r2SCAN gives monoclinic Co2Rh4Ir5 [C2/m, no. 12] an energy above hull of 43 meV/atom, a cohesive energy of 6.06 eV/atom, a states at Fermi level of 1.06 per eV per atom, an unenhanced Sommerfeld coefficient of 27.4 mJ/(mol K²), a density of 16.61 g/cm³ and a formation energy with spin-orbit coupling of 0.008 eV/atom. r2SCAN gives kesterite copper zinc silicon selenide (Cu2ZnSiSe4) an isochoric heat capacity (50 K) of 64.8 J/(mol K), an isochoric heat capacity (100 K) of 125.6 J/(mol K), an isochoric heat capacity (200 K) of 171.2 J/(mol K), an isochoric heat capacity (298 K) of 185.6 J/(mol K), an isochoric heat capacity (600 K) of 196.0 J/(mol K) and an isochoric heat capacity (1000 K) of 198.4 J/(mol K). r2SCAN predicts that Mg2Ni7 [C2/m] has an energy above hull of 53 meV/atom, a cohesive energy of 4.06 eV/atom, a states at Fermi level of 0.78 per eV per atom, an unenhanced Sommerfeld coefficient of 16.65 mJ/(mol K²) and a density of 6.97 g/cm³. PBEsol+DMFT gives tetragonal CaCoGe [P4/nmm, no. 129] (at 6 GPa) an electronic heat capacity coefficient γ of 5.700 mJ/(mol K²).